[r2SCAN+U+rVV10] VLiCs₂Cl₆ [P3̄m1, #164]: largest spin moment within a sphere = 1.74 μB
[r2SCAN+rVV10] VS₂ (vanadium disulfide) [R3̄m, #166]: resistivity times mean free path along worst axis = 863 ×10⁻¹⁶ Ω m², spin polarisation of current = -21 %
[r²SCAN] orthorhombic cobalt diantimonide: elastic constant (C44) = 52.4 GPa, elastic constant (C55) = 91.6 GPa, elastic constant (C66) = 110 GPa
[r²SCAN] B2 scandium antimonide: reflectance (450 nm) = 52 %, reflectance (550 nm) = 49 %, reflectance (633 nm) = 47 %, reflectance (650 nm) = 47 %
[r2SCAN with HSE06 band edges] WYN₃ [C2/c, #15], Yᵢ center (remark: further charges may be stable): zero phonon line (hole capture at charge +2) = 2.28 eV, relaxation energy (hole capture at charge +2) = 0.51 eV, emission peak if radiative (hole capture at charge +2) = 1.78 eV, emission width at 300 K (hole capture at charge +2) = 0.44 eV
[r2SCAN+rVV10] CdNa₃SbSe₄ [P2₁/c, #14]: formation energy = -0.94 eV/atom
[r2SCAN+U] SrCaCoP₂O₈ [P1̄, #2]: nearest neighbours (P–O) = 1.52 Å, nearest neighbours (Co–O) = 1.99 Å, nearest neighbours (Ca–O) = 2.27 Å, nearest neighbours (Sr–O) = 2.54 Å
[r²SCAN] Hf2TiPd3 [Cmmm]: nearest neighbours (Hf–Pd) = 2.77 Å, nearest neighbours (Ti–Pd) = 2.81 Å
[r²SCAN] Cd₄LiF₁₀ [C2/m, #12]: formation energy = -2.39 eV/atom
[r²SCAN] Hf2Co2Al [Immm]: absorption of a small sphere in water (400 to 700 nm) = 14 μm²/μm³, absorption of a small sphere in water (700 to 1350 nm) = 4.8 μm²/μm³
[r²SCAN] Hf₀.₅V₀.₅B₂ [P6/mmm, #191], disordered solid solution: mean nearest neighbour distances (V–B) = 2.39 Å, mean nearest neighbour distances (Hf–B) = 2.44 Å
[vdW-DF3-opt2] In₃Pt₂ [P3̄m1, #164], uniaxial strain ε = -1.5% along [0001]: density of states within about 0.2 eV of the Fermi level = 0.261 states/eV per atom
[r²SCAN] CuScOTe [P4/nmm]: formation energy = -1.83 eV/atom
[r²SCAN] La2Pd5Ga3 [Ibam]: electrons per atom (filled shells, Ga 4s) = 1.2, band centre from the Fermi level (filled shells, Ga 4s) = -6.67 eV, electrons per atom (filled shells, Ga 4p) = 2.1, band centre from the Fermi level (filled shells, Ga 4p) = -2.85 eV
[r²SCAN] Al₃CuHf₂ [R3̄m, #166]: net spin moment (with spin-orbit coupling) = 0.44 μB per formula unit
[r²SCAN] wurtzite beryllium oxide: shear modulus = 167 GPa, Young's modulus = 402 GPa, Poisson ratio = 0.20, density = 3.03 g/cm³, hydrostatic bulk modulus = 225 GPa, universal anisotropy index = 0.07 [expt.: shear modulus 161.8 GPa (polycrystal, 298 K), Young's modulus 380 GPa (hexagonal), Poisson's ratio 0.26 (ceramic, 99.5% BeO), density 3.02 g/cm³ (theoretical density), bulk modulus 240 GPa]
[r²SCAN] ordered Mg₀.₆Zn₀.₄ [Immm, #71]: interband ε2 (0.5 eV) = 57, interband ε2 (0.75 eV) = 57, interband ε2 (1 eV) = 73, interband ε2 (1.25 eV) = 49, interband ε2 (1.5 eV) = 41, interband ε2 (2 eV) = 27
[r2SCAN with HSE06 band edges] Al2Ge2O7 [C2/c], Cl on O's site, site 4e at 0 0.67 0.25, in the growth that favours it most: formation energy with Fermi level in mid gap = 1.20 eV
[r²SCAN] SnNi₂Nb₂ [P4₂/mnm, #136]: states at Fermi level with spin-orbit coupling = 0.77 per eV per atom
[r2SCAN+rVV10] Bi₃In₃Sr₂ [Pmmm, #47], (001) slab, terminated by InBi over In and, on the other side, terminated by In over Sr: mean surface energy = 0.75 J/m², mean tensile surface stress averaged over directions = 0.5 N/m
[r²SCAN] Al₂GaZn₉ [P4/mmm, #123]: unscreened plasma energy of free electrons = 10.90 eV, least unscreened plasma energy over polarisations = 10.53 eV, lowest plasmon = 13.20 eV, plasmonic quality −ε1/ε2 at 633 nm = 4.2, sunlight absorbed by an opaque piece = 10 %, daylight through a 10 nm film = 20 %
[r²SCAN] hexagonal lanthanum oxide [P3̄m1, #164], F_O–Zr_La center: transition level above valence band (+2/+1) = 3.86 eV, transition level above valence band (+1/0) = 3.90 eV
[r2SCAN+rVV10] R-3m RbSmS2(10-14) on P-4m2 CdZnTe2(112) [zincblende (110)]: work of separation = 0.415 J/m², shortest distance across = 2.58 Å, interface dipole = -1.09 eV
[PET-OMat-S (machine-learned potential)] Pt₂ZrGe₃ [Pm, #6] (remark: doubtful: it relaxed to a cell whose proportions differ from the given one's by over 8%): lowest optical phonon at the zone centre (negative if imaginary) = 58.53 cm⁻¹